Calculated properties

Calculations on BaCrF4 (space group C2/m) with r²SCAN+U yield an elastic shear modulus of 18.3 GPa, a tensile modulus of 47.5 GPa, a Poisson's ratio of 0.30, a calculated density of 4.18 g/cc, a bulk modulus (K) of 36.3 GPa and a universal anisotropic index of 1.7.
Calculations on cobalt incorporated on the cadmium sublattice (CoCd) in greenockite (cadmium sulfide) with r²SCAN+rVV10 with HSE06 band edges yield a PL FWHM (300 K, electron capture, initial charge +1) of 0.29 eV.
With r²SCAN+rVV10, we obtain for C15H22N2 (space group P21) an E above hull of 140 meV atom⁻¹, a cohesive energy of the solid of 4.60 eV per atom and a calculated density of 1.17 g/cc.
With r²SCAN+rVV10, we obtain for the (001) surface of anti-Ruddlesden-Popper Sr4P2O (space group I4/mmm) (ending in Sr over P) a surface relaxation Δz of the outer Sr atoms (relative to the slab center, outward positive) of -0.05 Å.
With MACE-MPA-0 (machine-learned potential), we obtain for ordered MgSb0.5As1.5 (space group Cmc21) (at p = 1 GPa) a cell volume per atom of 27.9 Å3/atom.
With r²SCAN, we obtain for ytterbium oxyselenide (space group P-3m1) a real permittivity ε′ at 633 nm of 3.7 and an imaginary permittivity ε″ at 633 nm of 1.1.
Calculations on tin incorporated on the indium sublattice (SnIn) in ordered InAs0.75P0.25 (space group Pmm2) (at (0, 0, 0) on Wyckoff site 1a, growth optimized to form this defect) with r²SCAN+rVV10 with HSE06 band edges yield an E_f(q = +1, EF = E_VBM) of -0.56 eV and an E_f(q = 0, EF = E_VBM) of 0.07 eV.
Calculations on Ta2Pt3S8 (space group Pbam) with r²SCAN yield a ratio of bulk modulus to shear modulus of 1.37, a longitudinal speed of sound of 3.00 km/s, a sound velocity vT (shear mode) of 1.83 km/s, an average sound speed v_avg of 2.02 km/s, a θD of 219 K and a κ_min of 0.49 W/(m·K).
Calculations on BaSrAuZn (space group Amm2) with r²SCAN yield a cell volume per atom of 32.6 Å3/atom.
Calculations on CuTaO3 (space group C2/m) with r²SCAN with spin–orbit coupling (remark: The undoped crystal's own electrons and holes change the coefficient by 10 μV/K or more up to 10¹⁸ per cm³ at 900 K, and the second set's often at heavier doping and lower temperature too. Those values hang on the gap, and on giving electrons and holes the same relaxation time. r2SCAN usually makes a gap too narrow. HSE06 gives these bands a gap of 2.84 eV; The holes are so heavy that they may hop rather than move in bands, which the calculation assumes) yield an undoped thermopower at 900 K with ∇T along the direction of best electrical conduction of -854 μV K⁻¹, a zero-doping Seebeck coefficient at 900 K in the second most conductive principal direction of -664 μV K⁻¹ and an intrinsic S at T = 900 K along the principal axis with the smallest σ of 318 μV K⁻¹.
With r²SCAN, we obtain for AgCuAl2O4 (space group P-6m2) (-3.6% (0001) biaxial strain) a unit-cell parameter a of 2.761 Å, a c of 11.89 Å, a calculated density of 6.121 g/cc, an average nearest-neighbor distance of 1.899 Å, a shortest Al nearest-neighbour distance of 1.872 Å and a first-shell Al bond distance (max.) of 1.874 Å.
Calculations on RhSi (space group P21/c) with r²SCAN with spin–orbit coupling (remark: The undoped crystal's own electrons and holes change the coefficient by 10 μV/K or more up to 10²⁰ per cm³ at 300 K, up to 10²¹ at 600 K and up to 10²¹ at 900 K, and the second set's often at heavier doping and lower temperature too. Those values, of which some even have their sign reversed, hang on the overlap, and on giving electrons and holes the same relaxation time. HSE06 gives these bands no gap) yield an undoped thermopower S at room temperature with relaxation time inversely proportional to the DOS of 7 μV K⁻¹, an undoped thermopower S at 600 K with relaxation time inversely proportional to the DOS of 19 μV K⁻¹ and an undoped thermopower S at 900 K with relaxation time inversely proportional to the DOS of 21 μV K⁻¹.
Calculations on a TiSi(210) [Pnma]/Si2CN4(100) [Aea2] stack with r²SCAN+rVV10 (remark: this method failed a lab check: work of separation) yield an interface separation energy of 1.37 J/m².
With HSE06+D3(BJ), we obtain for TiAs2O6H2 (space group P-3) (remark: without LO-TO splitting) a highest phonon wavenumber at q = 0 (without LO–TO splitting) of 2345 cm-1.
With r²SCAN+rVV10, we obtain for γ-BaAlF5 (space group P21) a formation energy per atom of -4.11 eV per atom.
Calculations on cubic iron(II,III) oxide (at p = 10 GPa) with CHGNet 0.3.0 (machine-learned potential) yield a lowest optical-branch frequency at the BZ center (negative for an imaginary mode) of -828.6 cm-1.